Computed values

TiSnS₃Se in Imm2 by PBEsol => mean density of states in a window of roughly ±0.4 eV centred on E_F 0.271 states/eV per atom, Voigt–Reuss–Hill shear modulus 21.23 GPa, Young's modulus E in the Hill approximation 53.87 GPa, Poisson's ratio (Hill) 0.269, polycrystalline longitudinal sound velocity 3.973 km s⁻¹, polycrystalline shear wave velocity 2.235 km s⁻¹